Simulation summary

| formula | symmetry | functional | elastic constant (C11) [GPa] | elastic constant (C12) [GPa] | elastic constant (C13) [GPa] | elastic constant (C22) [GPa] | elastic constant (C23) [GPa] | elastic constant (C33) [GPa] |
|---|---|---|---|---|---|---|---|---|
| Zn2GeF8 | C2/m | DFT-r2SCAN | 143 | 36.7 | 62.3 | 197 | 37.8 | 133 |